At the PBE level, GeSi5 [I-4m2, No. 119] shows a conventional cell volume (12 atoms) of 251.1 Å³.
At the LDA level, N [Immm] (remark: doubtful: it relaxed to a cell whose proportions differ from the given one's by over 8%) shows a cell volume V (4 atoms) of 64.67 Å³.
According to PBEsol, LaCo2P2 [P4/nmm, No. 129] has a conventional cell volume (Z = 2) of 145.5 Å³.
According to r2SCAN+rVV10, NaBiTe2 [Fd-3m, No. 227] has a unit cell volume of 2056 Å³ and a number of formula units Z of 16.
At the r2SCAN+rVV10 level, CsTl2NbO4 [Pmn21] shows a conventional cell volume (16 atoms) of 373.8 Å³ and a volume per atom of 23.36 Å³.
At the PBEsol level, NiNbSi2 [Pmmm] shows a unit cell volume of 52.64 Å³ and a number of atoms in the cell of 4.
According to r2SCAN, NaCaMgInBr6 [R3, No. 146] has a cell volume (hexagonal axes) of 926.1 Å³, a number of atoms in the cell of 30 and a volume per atom of 30.87 Å³.
According to PBEsol, InGaAl4P6 [C222, No. 21] has a unit-cell volume of 507.2 Å³, a number of formula units Z of 2 and a volume per atom of 21.13 Å³.
According to PET-MAD-S 1.6 (machine-learned potential), Cs2Ga2Br3F3 [R3m, No. 160] has a cell volume V (hexagonal axes, Z = 3) of 835.9 Å³.
According to r2SCAN, LaScSi [I4/mmm, No. 139] has a cell volume V of 308.3 Å³ and a number of formula units Z of 4.
At the r2SCAN+rVV10 level, Bi4GeTe7 [P-3m1] shows a volume of the unit cell (Z = 1) of 402.1 Å³.
According to r2SCAN, LaCoC2 [Cc, No. 9] has a conventional cell volume (Z = 4) of 216.0 Å³ and a volume per atom of 13.50 Å³.
At the PBEsol level, Sc3SiN [P4/mbm, No. 127] shows a unit-cell volume of 158.8 Å³ and a number of atoms in the cell of 10.
At the r2SCAN+rVV10 level, TlZr4Te5 [P-6m2, No. 187] shows a cell volume of 259.6 Å³, a number of atoms in the cell of 10 and a volume per atom of 25.96 Å³.
At the r2SCAN+rVV10 level, ordered MgSe0.5S0.5 [R-3m, No. 166] shows a unit cell volume (hexagonal axes, 12 atoms) of 225.4 Å³ and a volume per atom of 18.78 Å³.
According to SevenNet-0 (machine-learned potential), Ta5TiCN5 [P3m1, No. 156] has a conventional cell volume (12 atoms) of 131.3 Å³.